tetragonal Ruddlesden-Popper Hf2Sr3O7 | PET-OMat-S (machine-learned potential) | unit cell volume (Z = 2) 358.5 Å³
intermetallic ZrVGa (P4/nmm) | OFR2 | conventional cell volume (Z = 2) 101.3 Å³
Sn2Si5C (Pm) | N12 | unit cell volume (Z = 1) 158.3 Å³ | volume per atom 19.79 Å³
intermetallic Nb2Mo4IrAl (Pm) | PET-OMAD-S (machine-learned potential) | unit cell volume (8 atoms) 124.5 Å³ | volume per atom 15.56 Å³
V3B4As2 (P-3m1) | GGA-PBE | volume of the unit cell (9 atoms) 94.95 Å³
intermetallic PdAuIn2 (Fm-3m) | r²SCAN | unit cell volume 298.9 Å³ | number of atoms in the cell 16
Sr2Cu2CoO2S2 (I4/mmm) | r²SCAN | unit-cell volume (Z = 2) 282.4 Å³ | volume per atom 15.69 Å³
BeCN2 (I-42d) | GGA-PBE | unit cell volume (Z = 8) 309.8 Å³ | volume per atom 9.680 Å³
MgCdSSe (P4/mmm) | GGA-PBEsol | unit cell volume 80.60 Å³ | number of formula units Z 1
Y2Sc2CSb2 (I4/mmm) | rVV10 | volume of the conventional unit cell (14 atoms) 322.6 Å³
lithium lutetium sulfide LiLuS2 (I41/amd) | r²SCANh | unit cell volume (16 atoms) 310.9 Å³
Ni3AuSn2 (P3m1) | GGA-PBEsol | volume of the conventional unit cell 195.1 Å³ | number of atoms in the cell 12 | volume per atom 16.26 Å³
praseodymium nickel phosphide PrNiP4 (Pbam) | GGA-PBE | conventional cell volume (24 atoms) 470.2 Å³
molybdenum tungsten iron sulfide Mo5WFe2S8 (P1) | r²SCAN | cell volume (16 atoms) 272.1 Å³ | volume per atom 17.01 Å³
RbSc2Ti3N6 (P-3m1) | r²SCAN | unit cell volume 137.8 Å³ | number of atoms in the cell 12
gold oxide AuO2 (Pnnm) | r²SCAN | unit cell volume 84.42 Å³ | number of atoms in the cell 6